Formula & Space group & Functional & Result \\
\hline
W2SiP & P4mm & r²SCAN & mean imaginary part of the interband dielectric function from 800 to 2500 nm 21 \\
tetragonal VNi9Zn2 & P4/mmm, tetragonal & r²SCAN & heat of formation -0.17 eV per atom \\
Cu2SiSeS2 & Imm2 & r²SCAN & net spin moment 0.00 μB per atom \\
triclinic C17H15NO4 & P-1, triclinic & r2SCAN+rVV10 & E_hull 180 meV/atom; atomisation energy per atom 5.17 eV per atom; ρ 1.47 g/cm^3 \\